Compound  Space group  Method  Remark  Result
WMoPt2  I4/mmm  LAK  -  unit cell volume (8 atoms) 125.6 Å³; volume per atom 15.70 Å³
IrYP  I41md, #109  r²SCAN  -  unit cell volume (12 atoms) 223.9 Å³; volume per atom 18.66 Å³
HgEu3STe3  R3m, #160  GGA-PBEsol  -  unit cell volume (hexagonal axes) 703.5 Å³; number of formula units Z 3
Zr6AlN8  P3m1, #156  r²SCAN  -  unit cell volume 181.5 Å³; number of formula units Z 1
Ga5Dy3O12 garnet  -  r²SCAN  -  unit cell volume 1846 Å³; number of atoms in the cell 160; volume per atom 11.54 Å³
GaZn2Nb  P4/mmm, #123  GGA-PBEsol  -  unit cell volume (Z = 1) 58.84 Å³
rock-salt LaSb  Fm-3m, #225  SevenNet-l3i5 (machine-learned potential)  -  unit cell volume (Z = 4) 280.5 Å³
Ag3Au  I4/mmm, #139  HSE  -  unit cell volume (Z = 2) 141.1 Å³
Pr3AsO6  P21, #4  r²SCAN  -  unit cell volume (20 atoms) 325.6 Å³
PtCo3Ir  R3m, #160  r²SCAN  -  unit cell volume (hexagonal axes) 191.4 Å³; number of atoms in the cell 15
Zn3Hg3Mg2Se8  P3m1, #156  GGA-PBEsol  -  unit cell volume 411.0 Å³; number of formula units Z 1
Al3NiW2  R-3m, #166  LDA  -  unit cell volume (hexagonal axes) 238.5 Å³; number of atoms in the cell 18
In4Ag3MgLa2  P-4m2, #115  r²SCAN  -  unit cell volume (10 atoms) 248.5 Å³
Ni2Pd5Sb  I4/mmm, #139  PET-OMat-S (machine-learned potential)  -  unit cell volume (16 atoms) 237.4 Å³
UCI  C2/m, #12  r²SCAN+rVV10  -  unit cell volume (Z = 4) 291.6 Å³
CdSnN2  R3m  GGA-PBEsol  -  unit cell volume (hexagonal axes) 189.0 Å³; number of atoms in the cell 12
GaIn4Ti5  P4/mmm, #123  r²SCAN  -  unit cell volume 182.7 Å³; number of formula units Z 1; volume per atom 18.27 Å³
GeSSe  P3m1, #156  PBE+D3(BJ)  -  unit cell volume 62.26 Å³; number of formula units Z 1
Ba4N2HI  R-3m, #166  r²SCAN+rVV10  -  unit cell volume (hexagonal axes) 655.9 Å³; number of formula units Z 3
RuNiNd2O6  P21/c, #14  r²SCAN+U  -  unit cell volume 241.0 Å³; number of formula units Z 2
PdNi3Sr2Ge4  P-4m2, #115  r²SCAN  -  unit cell volume (Z = 1) 178.3 Å³
Cs2Ag3Br5  C2/m  r²SCAN+rVV10  -  unit cell volume 632.2 Å³; number of atoms in the cell 20
zinc-blende MgTe  -  GGA-PBEsol  -  unit cell volume (8 atoms) 267.2 Å³
ordered In0.5Al0.5As0.75Sb0.25  C2, #5  PET-MAD-S 1.6 (machine-learned potential)  -  unit cell volume (16 atoms) 432.3 Å³; volume per atom 27.02 Å³
BiTi4N  Cmcm, #63  r²SCAN  -  unit cell volume (24 atoms) 399.1 Å³; volume per atom 16.63 Å³
Pa3PmNd2O12  Fddd, #70  r²SCAN  -  unit cell volume (144 atoms) 1957 Å³
MoNiN2  R3m, #160  r²SCAN  -  unit cell volume (hexagonal axes, 12 atoms) 113.0 Å³
NiCoPuO6  P-31c  r²SCAN+U  -  unit cell volume (Z = 2) 192.8 Å³; volume per atom 10.71 Å³
Ga5FeU  P4/mmm, #123  r²SCAN  doubtful  unit cell volume 122.3 Å³; number of formula units Z 1; volume per atom 17.47 Å³
ZnMgO2  P-4m2, #115  RPBE  -  unit cell volume 50.45 Å³; number of formula units Z 1
Zn3Cu7Li2  Fmmm, #69  r²SCAN  -  unit cell volume (Z = 4) 578.9 Å³
HfTiNbVO8  Pm  PET-OMat-S (machine-learned potential)  -  unit cell volume 140.5 Å³; number of formula units Z 1; volume per atom 11.71 Å³